Calculated properties

compound; space group; theory; g(E_F) [per eV per atom]
YZr; Pmmn; r²SCAN; 1.11
Pd2Ag3Au; P-3m1; r²SCAN; 0.38
Pa2NiC2; I4/mmm; r²SCAN; 0.46
Au5Sb3; P4/mmm; r²SCAN; 0.35
PaCo6Si4; P-6m2; r²SCAN; 0.43
Y3Zn4Al2; C2/m; r²SCAN; 0.60
CaIr2Ga2; I4/mmm; r²SCAN; 0.32
Y3Ni7Zn2; R-3m; r²SCAN; 0.49